Simulation summary

Y3Zn2Ga7 [No. 65] by r2SCAN -> states at the Fermi level per eV per atom of its element (Y 4d) 0.72, states at the Fermi level per eV per atom of its element (Zn 3d) 0.022, states at the Fermi level per eV per atom of its element (Ga 4s) 0.048, states at the Fermi level per eV per atom of its element (Ga 4p) 0.24
Ru5Rh [No. 8] by r2SCAN -> states at the Fermi level per eV per atom of its element (Ru 4d) 0.78, states at the Fermi level per eV per atom of its element (Rh 4d) 0.75
PdPtAuB [R3m] by r2SCAN -> states at the Fermi level per eV per atom of its element (Pd 4d) 0.22, states at the Fermi level per eV per atom of its element (Pt 5d) 0.13, states at the Fermi level per eV per atom of its element (Au 5d) 0.088, states at the Fermi level per eV per atom of its element (B 2p) 0.24
LaRuRhB2 [No. 22] by r2SCAN -> states at the Fermi level per eV per atom of its element (La 5d) 0.33, states at the Fermi level per eV per atom of its element (La 4f) 0.051, states at the Fermi level per eV per atom of its element (Ru 4d) 0.26, states at the Fermi level per eV per atom of its element (Rh 4d) 0.20, states at the Fermi level per eV per atom of its element (B 2p) 0.14